monoclinic Na2(N3)I in P21/c, monoclinic, element: N | PET-MAD, harmonic (on a structure that the potential relaxed and DFT didn't) | upper-to-lower edge frequency ratio of the lowest phonon band gap (machine-learning potential, 1 if no gap) 2.75 | zero-point energy from a machine-learned potential 69.4 meV per atom | S_vib (298 K, MLIP) 190.2 J/(mol K) | constant-volume heat capacity CV at 298 K (MLIP, harmonic approximation) 120.0 J/(mol K) | MLIP-predicted mean nitrogen phonon frequency 630 cm⁻¹ | one-dimensional root-mean-square displacement of nitrogen at 298 K (MLIP) 0.161 angstrom
orthorhombic RbCuSe in Cmcm, orthorhombic, element: Cu | PET-OMAD, harmonic (on a structure that the potential relaxed and DFT didn't) | upper-to-lower edge frequency ratio of the lowest phonon band gap (machine-learning potential, 1 if no gap) 1.08 | zero-point energy from a machine-learned potential 20.3 meV per atom | S_vib (298 K, MLIP) 142.5 J/(mol K) | constant-volume heat capacity CV at 298 K (MLIP, harmonic approximation) 72.3 J/(mol K) | MLIP-predicted mean copper phonon frequency 144 cm⁻¹ | one-dimensional root-mean-square displacement of copper at 298 K (MLIP) 0.160 angstrom
CoBeB in Fdd2 | a learned potential, harmonic, on a structure that the potential relaxed and DFT didn't | upper-to-lower edge frequency ratio of the lowest phonon band gap (machine-learning potential, 1 if no gap) 1.05 | zero-point energy from a machine-learned potential 77.7 meV per atom | S_vib (298 K, MLIP) 40.8 J/(mol K)
orthorhombic Sr2CdAs2 in Cmc21, orthorhombic, element: Sr | PET-OMAD, harmonic (on a structure that the potential relaxed and DFT didn't) | upper-to-lower edge frequency ratio of the lowest phonon band gap (machine-learning potential, 1 if no gap) 1 | zero-point energy from a machine-learned potential 21.9 meV per atom | S_vib (298 K, MLIP) 207.5 J/(mol K) | constant-volume heat capacity CV at 298 K (MLIP, harmonic approximation) 121.0 J/(mol K) | MLIP-predicted mean strontium phonon frequency 110 cm⁻¹ | one-dimensional root-mean-square displacement of strontium at 298 K (MLIP) 0.111 angstrom
NbSiSb in P4/nmm, element: Sb | a learned potential, harmonic, on a structure that the potential relaxed and DFT didn't | upper-to-lower edge frequency ratio of the lowest phonon band gap (machine-learning potential, 1 if no gap) 1 | zero-point energy from a machine-learned potential 41.9 meV per atom | S_vib (298 K, MLIP) 78.9 J/(mol K) | MLIP-predicted mean antimony phonon frequency 151 cm⁻¹ | one-dimensional root-mean-square displacement of antimony at 298 K (MLIP) 0.060 angstrom
tetragonal TiTaH3 in P4/nmm, tetragonal, element: H | PET-OMat, harmonic (on a structure that the potential relaxed and DFT didn't) | upper-to-lower edge frequency ratio of the lowest phonon band gap (machine-learning potential, 1 if no gap) 3.35 | zero-point energy from a machine-learned potential 147.1 meV per atom | S_vib (298 K, MLIP) 67.5 J/(mol K) | constant-volume heat capacity CV at 298 K (MLIP, harmonic approximation) 54.5 J/(mol K) | MLIP-predicted mean hydrogen phonon frequency 1198 cm⁻¹ | one-dimensional root-mean-square displacement of hydrogen at 298 K (MLIP) 0.138 angstrom
cubic CaSc2O4 in Fd-3m, cubic | a learned potential, harmonic, on a structure that the potential relaxed and DFT didn't | upper-to-lower edge frequency ratio of the lowest phonon band gap (machine-learning potential, 1 if no gap) 1.04 | zero-point energy from a machine-learned potential 68.0 meV per atom | S_vib (298 K, MLIP) 116.2 J/(mol K)
tetragonal CsAgTe in P4/nmm, tetragonal, element: Ag | PET-OMAD, harmonic (on a structure that the potential relaxed and DFT didn't) | upper-to-lower edge frequency ratio of the lowest phonon band gap (machine-learning potential, 1 if no gap) 1.14 | zero-point energy from a machine-learned potential 13.0 meV per atom | S_vib (298 K, MLIP) 165.3 J/(mol K) | constant-volume heat capacity CV at 298 K (MLIP, harmonic approximation) 74.1 J/(mol K) | MLIP-predicted mean silver phonon frequency 62 cm⁻¹ | one-dimensional root-mean-square displacement of silver at 298 K (MLIP) 0.207 angstrom
orthorhombic RbLaNb2O7 in Ima2, orthorhombic, element: Rb | a learned potential, harmonic, on a structure that the potential relaxed and DFT didn't | upper-to-lower edge frequency ratio of the lowest phonon band gap (machine-learning potential, 1 if no gap) 1.02 | zero-point energy from a machine-learned potential 61.1 meV per atom | S_vib (298 K, MLIP) 266 J/(mol K) | MLIP-predicted mean rubidium phonon frequency 62 cm⁻¹
hexagonal Ni6Si2B in P-62m, hexagonal | a learned potential, harmonic, on a structure that the potential relaxed and DFT didn't | upper-to-lower edge frequency ratio of the lowest phonon band gap (machine-learning potential, 1 if no gap) 1.04 | zero-point energy from a machine-learned potential 48.3 meV per atom | S_vib (298 K, MLIP) 218.7 J/(mol K)
Y4HgTe3 in Pm-3m | a learned potential, harmonic, on a structure that the potential relaxed and DFT didn't | upper-to-lower edge frequency ratio of the lowest phonon band gap (machine-learning potential, 1 if no gap) 1 | zero-point energy from a machine-learned potential 21.7 meV per atom | S_vib (298 K, MLIP) 336.8 J/(mol K)
monoclinic FeVO4 in Cc, monoclinic | a learned potential, harmonic, on a structure that the potential relaxed and DFT didn't | upper-to-lower edge frequency ratio of the lowest phonon band gap (machine-learning potential, 1 if no gap) 1.1 | zero-point energy from a machine-learned potential 73.3 meV per atom | S_vib (298 K, MLIP) 100.2 J/(mol K)